| Crystal | Space group | Method | Result |
|---|---|---|---|
| tetragonal TaVN | P4/nmm, tetragonal | r²SCAN | volume of the unit cell (Z = 2) 69.12 Å³ |
| tetragonal CaMgZn2Al | I-4m2, tetragonal | SevenNet-l3i5 (machine-learned potential) | volume of the unit cell (10 atoms) 208.6 Å³ |
| orthorhombic TiO2 | Pnma, orthorhombic | GGA-PBE | volume of the unit cell (Z = 4) 205.0 Å³ |
| trigonal BaLa2GeS2 | P-3m1, trigonal | r2SCAN+rVV10 | volume of the unit cell (6 atoms) 177.5 Å³ |
| monoclinic Mg2Zn2S3Se | Pm, monoclinic | r²SCAN | volume of the unit cell (8 atoms) 175.4 Å³ |
| hexagonal Ti4C2AsP | P-6m2, hexagonal | GGA-PBEsol | volume of the unit cell (Z = 1) 100.5 Å³; volume per atom 12.57 Å³ |
| rhombohedral GeSi6C | R3m, rhombohedral | HSE | volume of the unit cell (hexagonal axes, 24 atoms) 433.0 Å³ |
| SrY2Al2Ge2Te3 | Cm | r2SCAN+rVV10 | volume of the unit cell (Z = 6) 1714 Å³ |